Computed values

CNa₆Se (P6̄m2, no. 187) by PET-OMat-S (machine-learned potential) → conventional cell volume 186.3 Å³, number of atoms in the cell 8
Ca₅GaSi₂ (I4/mcm, no. 140) by r2SCAN meta-GGA → unit cell volume (32 atoms) 888.6 Å³
Co₅Gd₂IrPt₄ (Immm, no. 71) by HISS (remark: doubtful: the cell isn't fully relaxed) → volume of the conventional unit cell 411.4 Å³, number of formula units Z 2
AlPS₄ (I222, no. 23) by r²SCAN+rVV10 → cell volume V (12 atoms) 292.9 Å³
SrNiCu (P-3m1) by r²SCAN+rVV10 → conventional cell volume (6 atoms) 136.7 Å³
SiO2 (I-42d) by r2SCAN meta-GGA → volume of the conventional unit cell 179.2 Å³, number of atoms in the cell 12, volume per atom 14.93 Å³
cubic CsMnF3 (Pm-3m) by r2SCAN meta-GGA (remark: not the ground state) → conventional cell volume 80.76 Å³, number of formula units Z 1
Ga₂MgTe₄ (I4̄, no. 82) by r²SCAN+rVV10 → cell volume 446.7 Å³, number of atoms in the cell 14